| Compound | Space group | System | Functional | Remark | Result |
|---|---|---|---|---|---|
| MgNiAs | Pnma | - | DFT-r2SCAN | - | bulk elastic modulus 109 GPa |
| Sr4CoRuO8 | Cmmm | - | r2SCAN+U | - | EFG V_zz (Co) 11.0 ×10²¹ V/m²; asymmetry parameter η of the Co EFG tensor 0.00; size of the Co NMR quadrupolar coupling C_Q 112 MHz; max. NQR freq. (Co) 24.0 MHz; EFG V_zz (Ru) 2.67 ×10²¹ V/m²; asymmetry parameter η of the Ru EFG tensor 0.02 |
| GaSnIrS2 | Cm | - | DFT-r2SCAN | - | ∂E_g/∂p 17.6 meV/GPa; computed volume deformation potential of the band gap a_V -1.81 eV; computed change in the smallest direct energy gap per unit volumetric strain -1.81 eV; hydrostatic bulk modulus 103 GPa |
| Tb2Ni2In | Cmmm | - | DFT-r2SCAN | 4f levels left out | computed electronic band gap 0.00 eV |
| fcc platinum | - | - | r2SCAN+rVV10 | - | electronic DOS in a window of about ±0.4 eV centered on the Fermi energy 1.489 states/eV per atom |
| Ca2LuRuO6 | P21/c | at 600 K | DFT-r2SCAN | - | frequency ω at which the normalized cumulative κ_L of 100 nm grains reaches 50% 68 cm-1; frequency ω at which the normalized cumulative κ_L of 100 nm grains reaches 90% 231 cm-1 |
| B2PAs | P-4m2 | - | SOGGA11 | - | cell volume per atom 12.5 Å3/atom |
| Hf2In3 | P4/m | - | DFT-r2SCAN | - | EFG V_zz (Hf) -13.4 ×10²¹ V/m²; asymmetry parameter η of the Hf EFG tensor 0.87; size of the Hf NMR quadrupolar coupling C_Q 1089 MHz; max. NQR freq. (Hf) 214 MHz |
| RuSn2 | I4/mcm | - | PBEsol with spin–orbit coupling | - | plasma frequency along the a axis 5.7 eV; plasma frequency ω_p along c 4.4 eV |
| Au6Zn | P4/mmm | - | DFT-r2SCAN | - | C_abs/V of a small sphere in water (400–700 nm) 28 μm²/μm³; C_abs/V of a small sphere in water (700–1350 nm) 2.2 μm²/μm³ |
| Sn0.857Pt0.143Se2 | P-3m1 | random-alloy phase | r2SCAN+rVV10 | - | energy of mixing -10.6 meV/atom; symmetric Margules parameter W -0.261 eV per shared site; mass density 6.18 g/cm3; relative volume of mixing ΔV_mix/V_Vegard 0.8 % |
| C7H5NO3S | P21/c | - | r2SCAN+rVV10 | - | E_hull 269 meV/atom; cohesive energy (E_coh) 5.13 eV atom⁻¹; mass density 1.69 g/cm3 |